Calculated properties

tetragonal AuBaFTe in P4/nmm, p-type carriers
functional: HSE06 with spin–orbit coupling
Seebeck coefficient at 300 K (doping 1e+18 per cm³): 484 μV/K
Seebeck coefficient at 300 K (doping 1e+19 per cm³): 287 μV/K
Seebeck coefficient at 300 K (doping 1e+20 per cm³): 102 μV/K
Seebeck coefficient at 300 K (doping 1e+21 per cm³): 38 μV/K

hexagonal Bi5HfY3 in P63/mcm
functional: r2SCAN+rVV10
calculated band gap: 0.00 eV

C8H8N4S in P-1
functional: r2SCAN+rVV10
bulk over shear modulus: 2.36
longitudinal sound speed: 3.83 km/s
transverse sound speed: 1.99 km/s
mean sound speed: 2.23 km/s
Debye temperature: 313 K
minimum lattice thermal conductivity: 0.97 W/(m K)

monoclinic IrO5Y in C2/c, sulfur replacing oxygen (site 1 of 3), 1 in 20
functional: GGA-PBEsol
density of states within about 0.4 eV of the Fermi level: 0.622 states/eV per atom

chalcopyrite MgSb2Sn, tin self-interstitial
functional: r2SCAN+rVV10 with HSE06 band edges
remark: further charges may be stable
transition level above valence band (+2/+1): 0.50 eV
transition level below conduction band (+2/+1): 0.53 eV
transition level above valence band (+1/0): 0.65 eV
transition level below conduction band (+1/0): 0.37 eV

monoclinic Rb3Te6TiY2 in C2/m
functional: r2SCAN+rVV10
nearest neighbours (Ti–Te): 2.90 Å
nearest neighbours (Y–Te): 3.08 Å
nearest neighbours (Rb–Te): 3.56 Å

tetragonal ordered Mg0.5Zn0.25Cd0.25S in I-4
functional: DSH
calculated smallest direct gap: 4.280 eV

L12 Al3Er
functional: r²SCAN
remark: metallic, and in good metals electrons carry most of the heat
bulk over shear modulus: 1.18
longitudinal sound speed: 5.76 km/s
transverse sound speed: 3.63 km/s
mean sound speed: 4.00 km/s
Debye temperature: 449 K
minimum lattice thermal conductivity: 1.0 W/(m K)

olivine-type Mg2S4Sn, vacancy on the sulfur sublattice, site 8d at 0.17 0.5 0.24
functional: r2SCAN with HSE06 band edges
remark: further charges may be stable
transition level above valence band (+2/0): 1.07 eV
transition level below conduction band (+2/0): 2.17 eV

HfO2 in Pca21, Al on Hf's site next to Ta on Hf's site
functional: r²SCAN
transition level above valence band (+2/+1): -0.21 eV
transition level above valence band (+1/0): 0.22 eV
transition level above valence band (0/-1): 4.27 eV
transition level above valence band (-1/-2): 4.49 eV

orthorhombic Ag2Cl6Th in Pnnm
functional: r2SCAN+rVV10
nearest neighbours (Th–Cl): 2.70 Å
nearest neighbours (Ag–Cl): 2.72 Å

ordered Hf0.5Zr0.5O2 in Pc, complex formed by a vacancy on the oxygen sublattice and tungsten replacing hafnium, an ordered alloy
functional: HSE
binding energy (positive if they attract) (Fermi level at the host's own trapped hole's level): 0.18 eV
binding energy (positive if they attract) (Fermi level at mid-gap): 0.18 eV
binding energy (positive if they attract) (between neutral defects): 0.87 eV

tetragonal Ba2MnO7Si2 in P-421m
functional: r2SCAN+U
vibrational free energy (50 K): 74 meV/atom
vibrational free energy (100 K): 72 meV/atom
vibrational free energy (200 K): 60 meV/atom
vibrational free energy (298 K): 42 meV/atom
vibrational free energy (600 K): -49 meV/atom
vibrational free energy (1000 K): -223 meV/atom

tetragonal BaCu4Zn9 in I4/mcm
functional: r²SCAN
permittivity at 633 nm (ε1): -6.9
permittivity at 633 nm (ε2): 21

triclinic C14H10O10 in P-1
functional: r2SCAN+rVV10
distance to the next valence band: 0.41 eV

Mn(IO3)2 in P21
functional: r2SCAN and HSE06
highest polar longitudinal frequency: 811 cm-1

Na3Ce2AgSe6 in C2/m
functional: r2SCAN+rVV10
energy above hull: 25 meV/atom
cohesive energy: 4.10 eV/atom
density: 5.09 g/cm³

tetragonal ordered Ba0.5Sr0.5CuSF in P4mm
functional: r2SCAN shifted to the HSE06 gap
refractive index at 589 nm (across c): 2.38
refractive index at 589 nm (along c): 2.21

cubic GaSe3Y4 in Pm-3m
functional: r²SCAN
permittivity at 633 nm (ε1): -1.0
permittivity at 633 nm (ε2): 7.5

triclinic GdKMo2O8 in P-1
functional: r²SCAN
elastic constant (C44): 27.5 GPa
elastic constant (C55): 27.2 GPa
elastic constant (C66): 30.6 GPa
elastic constant (C14): 7.1 GPa
elastic constant (C15): 2.7 GPa
elastic constant (C16): 1.7 GPa

RbTaCl6 in C2/c
functional: HSE
calculated least direct gap: 3.95 eV
calculated band gap with spin-orbit coupling: 3.87 eV
calculated least direct gap with spin-orbit coupling: 3.89 eV

monoclinic C2H7N3S in P21/c
functional: r2SCAN+rVV10
distance to the next valence band: 0.00 eV

triclinic CrIn2O6Zn in P1, at 600 K
functional: r2SCAN+U
lattice thermal conductivity within one 100 nm grain (a): 2.2 W/(m K)
lattice thermal conductivity within one 100 nm grain (b): 2.2 W/(m K)
lattice thermal conductivity within one 100 nm grain (c): 2.2 W/(m K)

I-4 Ni3P(110) on P4/nmm ThOS(001)
functional: r2SCAN+rVV10
shortest distance across: 2.14 Å
interface dipole: -0.04 eV

orthorhombic HO10V4 in Aem2
functional: HSE
net magnetic moment: 0.00 μB/atom

tetragonal Ti2WZr in P4/mmm
functional: r²SCAN
permittivity at 633 nm (ε1): -3.0
permittivity at 633 nm (ε2): 20

monoclinic Cr2HfS6Tl3 in C2/m
functional: r²SCAN
calculated band gap with spin-orbit coupling: 0.00 eV

Ba2Cu2O3, (100) film, about 13 Å thick (on the ordered crystal's own axes), with Sr for the outermost Ba
functional: HISS
electron affinity: 1.67 eV

orthorhombic C2Cr2Sc in Fddd
functional: r²SCAN
reflectance (450 nm): 43 %
reflectance (550 nm): 45 %
reflectance (633 nm): 49 %
reflectance (650 nm): 50 %

triclinic EuI4O12Pd in P1
functional: r²SCAN
nearest neighbours (I–O): 1.80 Å
nearest neighbours (Pd–O): 2.02 Å
nearest neighbours (Eu–O): 2.51 Å

Y2Ga3 in Fdd2
functional: r²SCAN
mean Bader basin volume (Y): 17.1 Å³
mean Bader basin volume (Ga): 24.2 Å³

hexagonal Pd5Ru in P-62m, +3% uniaxial strain along [11-20]
functional: HSE
lowest optical phonon at the zone centre (negative if imaginary): -339.4 cm⁻¹